| Formula | Symmetry | System | Theory | Remark | Result |
|---|---|---|---|---|---|
| orthorhombic samarium tin sulfide Sm$_2$SnS$_5$ | Pbam, no. 55 | calculated at 600 K | DFT (r2SCAN) | - | a-axis lattice thermal conductivity 1.2 W/m-K; LTC along the b-axis 1.7 W/m-K; lattice thermal conductivity κ$_l$ in the c direction 2.3 W/m-K |
| delafossite CoPdO2 | R-3m | at 600 K | r2SCAN+U | metallic, and in good metals electrons carry most of the heat; by r2SCAN, their part is 140 W/(m K) at 300 K; the lattice part leaves out scattering by electrons, so may be too high | a-axis lattice thermal conductivity 50 W/m-K; LTC along the b-axis 50 W/m-K; lattice thermal conductivity κ$_l$ in the c direction 49 W/m-K |
| Mn3PSe8 | R-3m | at 600 K | r2SCAN+rVV10 | - | lattice thermal conductivity 7.0 W/m-K; k$_L$ (no isotope scattering) 7.1 W/m-K; lattice thermal conductivity at a grain size of 100 nm 4.8 W/m-K; phonon thermal diffusivity D$_{ph}$ 3.7 mm²/s; constant-volume volumetric heat capacity ρc_v 1.90 MJ/(m³ K); heat-capacity-weighted anharmonic phonon linewidth as a percentage of frequency 2.0 |
| monoclinic rubidium tantalum chloride RbTaCl$_6$ | C2/c, no. 15 | calculated at 300 K | r2SCAN+rVV10 | - | lattice thermal conductivity 0.45 W/m-K; k$_L$ (no isotope scattering) 0.45 W/m-K; lattice thermal conductivity at a grain size of 100 nm 0.42 W/m-K; phonon thermal diffusivity D$_{ph}$ 0.31 mm²/s; constant-volume volumetric heat capacity ρc_v 1.45 MJ/(m³ K); heat-capacity-weighted anharmonic phonon linewidth as a percentage of frequency 5.8 |
| trigonal PbAlIO$_6$ | P312, no. 149 | calculated at 600 K | DFT (r2SCAN) | - | lattice thermal conductivity 2.8 W/m-K; k$_L$ (no isotope scattering) 2.8 W/m-K; lattice thermal conductivity at a grain size of 100 nm 2.4 W/m-K; phonon thermal diffusivity D$_{ph}$ 0.99 mm²/s; constant-volume volumetric heat capacity ρc_v 2.80 MJ/(m³ K); heat-capacity-weighted anharmonic phonon linewidth as a percentage of frequency 2.8 |
| rhombohedral tin sulfide SnS$_2$ | R$\bar{3}$m, no. 166 | calculated at 600 K | r2SCAN+rVV10 | - | lattice thermal conductivity 4.8 W/m-K; k$_L$ (no isotope scattering) 4.9 W/m-K; lattice thermal conductivity at a grain size of 100 nm 3.7 W/m-K; phonon thermal diffusivity D$_{ph}$ 2.8 mm²/s; constant-volume volumetric heat capacity ρc_v 1.75 MJ/(m³ K); heat-capacity-weighted anharmonic phonon linewidth as a percentage of frequency 4.1 |
| trigonal InGeAsS | P3m1, no. 156 | calculated at 300 K | r2SCAN+rVV10 | - | lattice thermal conductivity 15 W/m-K; k$_L$ (no isotope scattering) 15 W/m-K; lattice thermal conductivity at a grain size of 100 nm 7.9 W/m-K; phonon thermal diffusivity D$_{ph}$ 9.7 mm²/s; constant-volume volumetric heat capacity ρc_v 1.52 MJ/(m³ K); heat-capacity-weighted anharmonic phonon linewidth as a percentage of frequency 0.58 |
| La3YFe4O12 | Pm | at 300 K | r2SCAN+U | - | a-axis lattice thermal conductivity 5.0 W/m-K; LTC along the b-axis 4.5 W/m-K; lattice thermal conductivity κ$_l$ in the c direction 3.9 W/m-K |
| defect chalcopyrite CdIn$_2$Te$_4$ | I$\bar{4}$, no. 82 | calculated at 600 K | r2SCAN+rVV10 | - | lattice thermal conductivity 1.2 W/m-K; k$_L$ (no isotope scattering) 1.2 W/m-K; lattice thermal conductivity at a grain size of 100 nm 0.91 W/m-K; phonon thermal diffusivity D$_{ph}$ 1.0 mm²/s; constant-volume volumetric heat capacity ρc_v 1.17 MJ/(m³ K); heat-capacity-weighted anharmonic phonon linewidth as a percentage of frequency 3.1 |
| MnInGaO4 | Imma | at 600 K | r2SCAN+U | - | a-axis lattice thermal conductivity 8.4 W/m-K; LTC along the b-axis 9.0 W/m-K; lattice thermal conductivity κ$_l$ in the c direction 8.3 W/m-K |
| monoclinic barium aluminum oxide BaAl$_4$O$_7$ | C2/c, no. 15 | calculated at 600 K | DFT (r2SCAN) | - | lattice thermal conductivity 3.8 W/m-K; k$_L$ (no isotope scattering) 3.9 W/m-K; lattice thermal conductivity at a grain size of 100 nm 3.1 W/m-K; phonon thermal diffusivity D$_{ph}$ 1.5 mm²/s; constant-volume volumetric heat capacity ρc_v 2.65 MJ/(m³ K); heat-capacity-weighted anharmonic phonon linewidth as a percentage of frequency 2.6 |
| monoclinic Bi$_2$AsS$_2$ | C2/m, no. 12 | calculated at 600 K | r2SCAN+rVV10 | - | a-axis lattice thermal conductivity 0.61 W/m-K; LTC along the b-axis 1.6 W/m-K; lattice thermal conductivity κ$_l$ in the c direction 0.69 W/m-K |